DFT results

Crystal; Symmetry; Theory; Result
ordered Sr0.5Ca0.5IrSi; P4mm; r2SCAN; "colour parameter L* 71; a* -1; CIELAB yellow-blue coordinate b* 11; metric chroma C*_ab 12"
C8H16Au2N8Zn; C2/m; r2SCAN+rVV10 shifted to the HSE06 gap; "refractive index at 589 nm nearly normal to the bc plane 1.83; n (E ∥ b, λ = 589 nm) 1.86; n (λ = 589 nm, E at 4° to c) 2.26"